Os(0001) on Pt-ended PtCoO2(0001) (delafossite structure) by r2SCAN+rVV10 -> ideal work of separation 6.10 J/m², W_adh (upper limit 2 × metal surface energy) 6.10 J/m², equilibrium contact angle 48 °, separation between the metal and substrate slabs 2.27 angstrom
Hf3Pd3Sb4 (I-43d) by DFT-r2SCAN -> single-crystal elastic constant C11 201 GPa, single-crystal elastic constant C12 92.1 GPa, single-crystal elastic constant C44 47.2 GPa
La3FeSiS7 (P6_3) by DFT-r2SCAN -> energy above the hull (EAH) 44 meV atom⁻¹, cohesive energy of the solid 5.31 eV per atom, ρ 4.49 g/cc
MgCuP (P6_3mc) by DFT-r2SCAN -> theoretical band gap Eg 0.71 eV
BaY2Cl8 (C2/c) by r2SCAN+rVV10 -> mean atomic volume 26.7 Å³/atom
tetragonal Nb5Te4 (110) grown on hexagonal AlN (11-20) by r2SCAN+rVV10 (remark: this method failed a lab check: work of separation) -> ideal work of separation 0.85 J/m²
LaNi2GeP (I4mm) by DFT-r2SCAN -> 450 nm reflectance 38 %, 550 nm reflectance 47 %, 633 nm reflectance 49 %, 650 nm reflectance 50 %
Sc6Sn2O (P-3m1) by DFT-r2SCAN -> Sc 3d electron count per atom (filled states) 1.9, occupied Sc 3d band center relative to the Fermi level -1.73 eV, Sn 5s electron count per atom (filled states) 1.4, occupied Sn 5s band center relative to the Fermi level -8.20 eV, Sn 5p electron count per atom (filled states) 3.4, occupied Sn 5p band center relative to the Fermi level -2.88 eV
NiAs-type SnCu, strained +1.5% in shear between [0001] and [11-20] by DFT-HSE06 -> softest optical mode frequency at q = 0 (negative if unstable) 98.08 cm^-1
MgZn2MnO4 (I-42m) by r2SCAN+U -> nearest-neighbour Mg–O distance 1.96 angstrom, nearest-neighbour Zn–O distance 1.98 angstrom, nearest-neighbour Mn–O distance 2.05 angstrom
TbIr2Ge2 (P4/nmm) by DFT-r2SCAN -> shear modulus G 53.1 GPa, Young's modulus (Y) 145 GPa, Poisson's coefficient ν 0.36, ρ 12.9 g/cc, bulk modulus 177 GPa, universal anisotropy index A^U 0.02
SrSiP2 (C2/c) by DFT-r2SCAN (remark: has imaginary modes) -> most imaginary phonon frequency -27 cm^-1, high-frequency edge of the phonon DOS 519 cm^-1, frequency of the uppermost LO branch as q → 0 519 cm^-1
CaZn11 (I41/amd) by DFT-r2SCAN -> root-mean-square displacement of Ca along one axis at 298 K 0.097 angstrom, root-mean-square displacement of Zn along one axis at 298 K 0.099 angstrom
rutile-type RuO2 (100) grown on orthorhombic CaSnO3 (100) by r2SCAN+rVV10 -> shortest interatomic distance across the interface 1.96 angstrom, interfacial dipole shift 0.76 eV
Hf2Ru6B (Fm-3m) by DFT-r2SCAN -> nearest-neighbour Ru–B distance 2.09 angstrom, nearest-neighbour Hf–Ru distance 2.83 angstrom
K2Ce2Se5 (Cmce) by r2SCAN+rVV10 -> formation energy -1.76 eV per atom